Crystal	Space group	Theory	Result
AgNaTe	Pnma	r2SCAN meta-GGA	cell volume (12 atoms) 302.6 Å³; volume per atom 25.22 Å³
Sn₅Mg	P6̄2m	OFR2	cell volume 151.0 Å³; number of formula units Z 1
Zr2AgGa	P4/mmm	r2SCAN+rVV10	cell volume (4 atoms) 75.54 Å³
MgGa2O4	R3m	r2SCAN meta-GGA	cell volume (hexagonal axes) 431.8 Å³; number of atoms in the cell 42
WHfSi	Pnma	r2SCAN meta-GGA	cell volume 197.3 Å³; number of formula units Z 4
TiNbNi	Ima2	r2SCAN+rVV10	cell volume (12 atoms) 179.1 Å³; volume per atom 14.93 Å³
L10 PdPt	P4/mmm	DFT (PBE)	cell volume 30.82 Å³; number of formula units Z 1; volume per atom 15.41 Å³
Hf₃S₅Se	Cm	rev-vdW-DF2	cell volume 404.9 Å³; number of formula units Z 2; volume per atom 22.50 Å³
VH₂ (vanadium dihydride)	I4/mmm	r2SCAN meta-GGA	cell volume 39.66 Å³; number of atoms in the cell 6; volume per atom 6.610 Å³
CdGeO3	C2/c	r2SCAN meta-GGA	cell volume 520.8 Å³; number of formula units Z 8
AlInSeS	P3m1	rVV10	cell volume 104.6 Å³; number of formula units Z 1
ZnPb₂Se₂Te	I4/mmm	r2SCAN meta-GGA	cell volume 331.6 Å³; number of atoms in the cell 12
AlY₅Sb₆	R3	DFT (PBEsol)	cell volume (hexagonal axes) 1239 Å³; number of formula units Z 3
Au₃Na	R3̄m	r2SCAN meta-GGA	cell volume (hexagonal axes) 730.4 Å³; number of atoms in the cell 36; volume per atom 20.29 Å³
PbBiHgHf₆	P6̄	HISS	cell volume (9 atoms) 202.4 Å³; volume per atom 22.49 Å³
AuCu3-type Pd₃La	-	vdW-DF3-opt2	cell volume (Z = 1) 73.44 Å³
PtKSi	Pnma	DFT (PBEsol)	cell volume 333.4 Å³; number of formula units Z 4; volume per atom 27.78 Å³
SrAl2HfO6	P4/mmm	r2SCAN meta-GGA	cell volume (Z = 1) 99.28 Å³
PrMn3C2	P6/mmm	PET-OMat-S (machine-learned potential)	cell volume (Z = 1) 67.84 Å³; volume per atom 11.31 Å³
Al₂Ge₄O₁₁	P1̄	PET-OMat-S+D3(BJ) (machine-learned potential)	cell volume (Z = 1) 237.2 Å³; volume per atom 13.95 Å³
Hf₂WNbO₈	Pm	MACE-MPA-0 (machine-learned potential)	cell volume (Z = 1) 152.0 Å³
CdAg₂SiSeTe₃	Cm	PET-OMat-S+D3(BJ) (machine-learned potential)	cell volume 467.4 Å³; number of formula units Z 2; volume per atom 29.21 Å³
WTaS₂Se₂	P3m1	PBE+D3(BJ)	cell volume (Z = 1) 115.6 Å³; volume per atom 19.26 Å³
MoW₆	P1̄	PET-OMat-S (machine-learned potential)	cell volume (Z = 1) 112.8 Å³; volume per atom 16.12 Å³
Sr3CaSc2Ag8Ge6	Fmm2	PET-MAD-S 1.6 (machine-learned potential)	cell volume 1764 Å³; number of formula units Z 4
Na2SnCl4I2	I4/mmm	PBEsol+D3(BJ)	cell volume (Z = 2) 508.7 Å³
MnCsO₂	I4̄2d	r2SCAN+U	cell volume (Z = 4) 302.6 Å³; volume per atom 18.91 Å³
beta-FeB	Pnma	DFT (PBE)	cell volume (8 atoms) 63.65 Å³
ScLa2Zn3	P4/mmm	r2SCAN meta-GGA	cell volume 140.6 Å³; number of formula units Z 1
PbGeAs₂	I4̄2d	optB86b-vdW	cell volume 417.4 Å³; number of formula units Z 4
CoNa₂O₃	Cm	r2SCAN meta-GGA	cell volume 240.5 Å³; number of formula units Z 4
Co₂Ti₂Zr	I4/mmm	r2SCAN meta-GGA	cell volume 156.5 Å³; number of formula units Z 2